Simulation summary

According to MACE-MPA-0 (machine-learned potential), Pt4SiGe in Imma has a cell volume of 376.0 Å³ and a number of formula units Z of 4.

At the r2SCAN level, orthorhombic perovskite OsNaO3 shows a volume of the unit cell (Z = 4) of 215.8 Å³.

At the r2SCAN level, IrCa3O6 in Fm-3m shows a unit-cell volume (40 atoms) of 540.9 Å³.

According to LDA, Zn4CuIrSi2 in P-6m2 has a unit cell volume of 110.1 Å³ and a number of formula units Z of 1.

According to r2SCAN+rVV10, Rb2Ge2O5 in R32 has a volume of the conventional unit cell (hexagonal axes, 27 atoms) of 515.7 Å³.

According to r2SCAN, hexagonal GaN has a unit cell volume (Z = 2) of 45.78 Å³.

According to HSE06, Ti3HfSi2C6 in P3m1 has a cell volume V of 150.3 Å³ and a number of formula units Z of 1.

According to r2SCAN, orthorhombic BeSiN2 has a unit cell volume (16 atoms) of 133.4 Å³.

At the HISS level, La2Zr3Zn2 in R3m shows a volume of the unit cell (hexagonal axes) of 529.9 Å³ and a number of atoms in the cell of 21.

At the r2SCAN level, LiNa7 in P4/nmm shows a unit cell volume of 567.7 Å³ and a number of formula units Z of 2.

According to PBEsol, Sc2CaGe2 in P4mm has a conventional cell volume of 147.0 Å³ and a number of atoms in the cell of 5.

At the vdW-DF-cx level, CuAsSe4 in C2/m shows a unit cell volume of 245.0 Å³ and a number of formula units Z of 2.

At the LDA level, Zn5S3Se2 in I-4m2 shows a cell volume V of 403.8 Å³ and a number of atoms in the cell of 20.

At the SevenNet-l3i5 (machine-learned potential) level, Ba2HfTiRh2P4 in C222 shows a cell volume of 435.0 Å³, a number of atoms in the cell of 20 and a volume per atom of 21.75 Å³.

According to MACE-MPA-0 (machine-learned potential), Al2CuRu in Cmme has a conventional cell volume (Z = 4) of 216.5 Å³ and a volume per atom of 13.53 Å³.

According to r2SCAN, AlAg2 in Cm has a volume of the unit cell of 199.1 Å³ and a number of formula units Z of 4.

At the HSE06 level, half-Heusler LiZnAs in F-43m shows a unit-cell volume of 208.8 Å³ and a number of formula units Z of 4.

According to r2SCAN, ZrTiCo2 in Cmcm has a conventional cell volume of 239.7 Å³, a number of atoms in the cell of 16 and a volume per atom of 14.98 Å³.

According to r2SCAN, tetragonal AlNaH4 has a volume of the conventional unit cell of 271.2 Å³ and a number of formula units Z of 4.

According to r2SCAN+D3(BJ), NbTe3 in Cmcm has a volume of the unit cell (16 atoms) of 423.1 Å³ and a volume per atom of 26.45 Å³.

At the r2SCAN+rVV10 level, NpLa3K4S8 in R-3m shows a conventional cell volume (hexagonal axes) of 1356 Å³, a number of atoms in the cell of 48 and a volume per atom of 28.26 Å³.

According to r2SCAN, BiSbS3 in R3m has a unit cell volume (hexagonal axes) of 395.2 Å³ and a number of formula units Z of 3.

According to SevenNet-0 (machine-learned potential), LaRb3F6 in C2/m has a volume of the conventional unit cell of 475.7 Å³ and a number of atoms in the cell of 20.

At the BLYP level, MgSeO4 in I-4 shows a unit cell volume of 229.0 Å³, a number of atoms in the cell of 12 and a volume per atom of 19.08 Å³.

According to PBEsol, CrY2CaO6 in R-3 has a volume of the conventional unit cell (hexagonal axes, 30 atoms) of 373.5 Å³.

According to PET-MAD-S 1.6 (machine-learned potential), Sc2S in P4/nmm has a volume of the unit cell of 122.9 Å³ and a number of formula units Z of 2.

At the r2SCAN level, Sc2MgSi2O8 in P2_1/c shows a unit-cell volume (26 atoms) of 304.5 Å³ and a volume per atom of 11.71 Å³.

According to r2SCAN, Ti6O in Cmmm has a unit cell volume of 210.1 Å³ and a number of formula units Z of 2.

According to r2SCAN, NaEuOs4P4 in P4/mmm has a conventional cell volume (10 atoms) of 166.9 Å³ and a volume per atom of 16.69 Å³.

At the PBEsol level, LaAs3O8 in Cm shows a volume of the conventional unit cell (24 atoms) of 301.7 Å³.

At the HSEsol level, Bi2ScZr3La4Sb2 in C2 shows a cell volume V of 672.4 Å³ and a number of atoms in the cell of 24.

According to revPBE+D3, pyrite-type MnSe2 (remark: D3 may have made this false) has a conventional cell volume (12 atoms) of 222.7 Å³.